First-principles data

1. GdAl2 (Fd-3m): DFT (r2SCAN) μ_0M 1.44 T, spin polarization at the Fermi level -9 %; vs experiment: saturation moment per atom 2.37 μB (printed per Gd atom)
2. Sr₂Ca₆Ni (Fm3̄m): DFT (r2SCAN) μ_0M 0.037 T, spin polarization at the Fermi level -2 %
3. Mn₅Co₆As (Immm): DFT (r2SCAN) μ_0M 1.85 T, spin polarization at the Fermi level 100 %
4. LiCaUBr₆ (P3̄1c): r2SCAN+U μ_0M 0.12 T
5. La₂Ni₅Pt₅ (Pmmm): DFT (r2SCAN) μ_0M 0.20 T, spin polarization at the Fermi level -41 %
6. Sc₆Cu₁₆Al₇ (Fm3̄m): DFT (r2SCAN) μ_0M 0.029 T, spin polarization at the Fermi level 4 %
7. ScZr3Zn8 (R3m): DFT (r2SCAN) μ_0M 0.24 T, spin polarization at the Fermi level 11 %
8. CaMn4P12 (Im-3): DFT (r2SCAN) μ_0M 0.27 T, spin polarization at the Fermi level -95 %